According to HSE06, Zr2TiPd3Zn6 in Imm2 has a unit cell volume of 377.6 Å³, a number of atoms in the cell of 24 and a volume per atom of 15.73 Å³.
According to PET-OMat-S (machine-learned potential), Cd2Nb2S7 in C2/m has a unit cell volume of 603.8 Å³, a number of atoms in the cell of 22 and a volume per atom of 27.45 Å³.
At the PET-OMat-S (machine-learned potential) level, CaPdGeSi2 in I4mm shows a volume of the conventional unit cell (Z = 2) of 187.7 Å³.
According to SevenNet-l3i5 (machine-learned potential), Sb3As5 in R3m has a conventional cell volume (hexagonal axes) of 627.1 Å³ and a number of atoms in the cell of 24.
At the PBEsol level, spinel Co3O4 shows a unit cell volume (56 atoms) of 507.2 Å³.
At the r²SCAN level, Zr5Rh3 in P63/mcm shows a unit cell volume of 307.7 Å³ and a number of atoms in the cell of 16.
According to r²SCAN, Na8Al6Si6O24S in P23 has a volume of the unit cell of 726.3 Å³, a number of formula units Z of 1 and a volume per atom of 16.14 Å³.
According to r²SCAN, TiCu2Ga3 in Cmmm has a cell volume V of 168.1 Å³ and a number of formula units Z of 2.
According to r²SCAN, Pa(BH4)3 in Fm-3c has a cell volume V of 1492 Å³, a number of atoms in the cell of 128 and a volume per atom of 11.66 Å³.
At the optB88-vdW level, Ca2SnS3 in P-3m1 shows a cell volume V (Z = 1) of 145.3 Å³.
According to Stillinger-Weber (force field), Cd4HgSe2Te3 in R3m has a cell volume V (hexagonal axes) of 940.3 Å³ and a number of formula units Z of 3.
At the PBEsol level, ScCd2 in P6/mmm shows a cell volume V of 62.07 Å³ and a number of atoms in the cell of 3.
According to r²SCAN, La12ZrCo7 in R-3 has a unit cell volume (hexagonal axes, Z = 3) of 1677 Å³.
At the PBEsol level, ordered Cd0.5Zn0.5O in P-6m2 shows a unit-cell volume of 54.31 Å³ and a number of atoms in the cell of 4.
According to HISS, Hg2PoTe in P4/mmm has a unit cell volume of 115.6 Å³ and a number of formula units Z of 1.
According to PBEsol, TaTe4 in P4/mcc has a cell volume V (Z = 2) of 285.1 Å³.
At the GFN1-xTB (tight binding) level, Si5Ge7 in Cm shows a volume of the conventional unit cell (Z = 2) of 557.9 Å³.
At the Stillinger-Weber (force field) level, Hg5SeTe4 in R3m shows a unit-cell volume (hexagonal axes) of 976.1 Å³ and a number of formula units Z of 3.
According to PET-OMat-S (machine-learned potential), MgSn5 in P-62m has a cell volume V (Z = 1) of 159.8 Å³.
According to r²SCAN, La4ZnNi3O10 in P-1 has a cell volume of 233.9 Å³ and a number of atoms in the cell of 18.
According to r2SCAN+U, Na2Ni3O7 in P63/m has a volume of the conventional unit cell (Z = 4) of 514.1 Å³.
According to PBEsol, Rb2YH5 in I4mm has a volume of the unit cell (Z = 2) of 503.6 Å³ and a volume per atom of 31.48 Å³.
According to TPSS, InAlN2 in R3m has a volume of the unit cell (hexagonal axes, 12 atoms) of 157.6 Å³ and a volume per atom of 13.13 Å³.
According to BEEF-vdW, InGaSe3 in R3m has a unit-cell volume (hexagonal axes, Z = 3) of 390.0 Å³ and a volume per atom of 26.00 Å³.
At the PBE level, Pb2HfRuO6 in C2/m shows a cell volume of 268.1 Å³ and a number of atoms in the cell of 20.
At the r²SCAN level, AuIn3As2Te2 in P-4m2 shows a unit cell volume (Z = 1) of 247.3 Å³.
According to LDA, Sc2AlN3 in I4/mmm has a volume of the unit cell of 121.5 Å³ and a number of formula units Z of 2.
According to r²SCAN, LuPt2Cd in I4/mmm has a conventional cell volume of 144.2 Å³ and a number of formula units Z of 2.
At the PBEsol level, ordered Rb0.5Cs2.5As in P3m1 shows a volume of the unit cell (8 atoms) of 366.7 Å³.
At the r²SCAN level, IrPd2Ga2 in Cmmm shows a volume of the conventional unit cell (10 atoms) of 147.4 Å³.
According to r²SCAN, Sc3AlN in Pm-3m has a unit cell volume of 85.90 Å³ and a number of formula units Z of 1.
According to r2SCAN+U, Li2Mn3CrO8 in C2/m has a unit-cell volume of 278.9 Å³ and a number of atoms in the cell of 28.